Calculated properties

We ran r2SCAN+U on CrAlBi₂O₆ in R3, rhombohedral (at 300 K) and found that its 50% thermal conductivity accumulation frequency at 100 nm grain size is 65 1/cm and its 90% thermal conductivity accumulation frequency at 100 nm grain size is 269 1/cm.